Formula; Symmetry; Method; Remark; Result
CdGa₄As₄S; I4̄; r²SCAN+rVV10; -; volume of the unit cell (20 atoms) 460.6 Å³
alpha-AlO(OH); -; optB86b-vdW; -; unit cell volume (Z = 4) 119.0 Å³
SnGeS₃; P2₁/c; rVV10; -; volume of the conventional unit cell (Z = 4) 503.3 Å³
InAl₄P₄Sb; Imm2; GFN1-xTB (tight binding); -; "unit cell volume (20 atoms) 463.2 Å³; volume per atom 23.16 Å³"
TiO; P6₃/mmc; WC; -; "cell volume V 38.02 Å³; number of formula units Z 2"
Y2CBr2; R-3m; LDA; -; "cell volume V (hexagonal axes) 332.5 Å³; number of atoms in the cell 15; volume per atom 22.17 Å³"
CaH₂; Fm3̄m; r²SCAN0; -; "cell volume V 159.2 Å³; number of atoms in the cell 12"
Sn₂Ge₅C; P3m1; MS2; -; "cell volume 179.7 Å³; number of formula units Z 1"
CaMg2ZnN; P4/mmm; LDA; -; unit-cell volume (5 atoms) 85.00 Å³
CrFe₃Ir₄; I4/mmm; PBEsol; doubtful; unit cell volume (16 atoms) 201.2 Å³
FeCoPtNi; P4/mmm; PET-OMat-S (machine-learned potential); -; "unit cell volume 99.12 Å³; number of formula units Z 2; volume per atom 12.39 Å³"
Ga₂GeTe; I4̄2d; r²SCAN+rVV10; -; conventional cell volume (16 atoms) 419.2 Å³
Mg₅Cu; P6̄2m; vdW-DF3-opt1; -; conventional cell volume (Z = 1) 116.1 Å³
CaO2; C2/c; r²SCAN+rVV10; -; "unit cell volume (Z = 4) 145.9 Å³; volume per atom 12.16 Å³"
Ta₇Mo; Cmmm; TM; -; "unit cell volume 281.4 Å³; number of atoms in the cell 16; volume per atom 17.58 Å³"
Pd₂AuZn; P4/mmm; r²SCAN; -; unit-cell volume (Z = 1) 60.24 Å³
LaBiO₄; C2/c; HSE06; -; "cell volume 353.1 Å³; number of formula units Z 4; volume per atom 14.71 Å³"
TiNbCu; P4/nmm; PBEsol; -; "volume of the unit cell 90.48 Å³; number of formula units Z 2"
V₂NiPt₉; P4/mmm; r²SCAN; -; "volume of the unit cell 175.2 Å³; number of formula units Z 1; volume per atom 14.60 Å³"
diamond cubic Si; Fd3̄m; PBE; -; volume of the unit cell (8 atoms) 163.7 Å³
WRu₂B₅; P6̄m2; B3LYP; -; cell volume V (Z = 1) 76.48 Å³
LuGaAl₂O₆; R3; CHGNet 0.3.0 (machine-learned potential); -; volume of the unit cell (hexagonal axes, Z = 3) 304.8 Å³
Pb₂CdSe₃; P3̄m1; PBE; -; "unit cell volume 166.7 Å³; number of formula units Z 1"
BeZnS₂; P4̄m2; PET-MAD-S 1.6 (machine-learned potential); -; volume of the unit cell (Z = 1) 67.67 Å³